ordered CdTe0.125S0.875 (space group F-43m) by HSE06 hybrid DFT => formation enthalpy -0.73 eV per atom
FeIr2Al3 (space group P4/mmm) by HSE06 hybrid DFT (remark: doubtful: it includes the strain energy of another functional's geometry) => formation enthalpy -0.79 eV per atom
Na2NpO2Cl4 (space group C2/m) by r2SCAN meta-GGA => formation enthalpy -2.23 eV per atom
AgGaTe2 (space group R3m) by WC (remark: doubtful: it includes the strain energy of another functional's geometry) => formation enthalpy -0.12 eV per atom; vs lab value: AgGaTe2 (I-42d): formation enthalpy -119.6 kJ/mol (298 K, EMF)
ScCm(BO3)2 (space group R-3) by r2SCAN meta-GGA => formation enthalpy -3.22 eV per atom
MnAu3Zn2 (space group P4/mmm) by r2SCAN meta-GGA => formation enthalpy -0.26 eV per atom
Tl2Hg5Te8 (space group I-4m2) by r2SCAN+rVV10 => formation enthalpy -0.15 eV per atom
Rb3U2NpSe6 (space group C2/m) by r2SCAN+rVV10 => formation enthalpy -1.68 eV per atom
yttrium scandium aluminum garnet (space group Ia-3d) by optB86b-vdW => formation enthalpy -3.62 eV per atom
Ti4Mo2N7 (space group P-3m1) by r2SCAN meta-GGA => formation enthalpy -1.23 eV per atom
V2Ga (space group I4/mmm) by r2SCAN meta-GGA => formation enthalpy -0.25 eV per atom
ScCo3Si2 (space group P6/mmm) by r2SCAN meta-GGA => formation enthalpy -0.57 eV per atom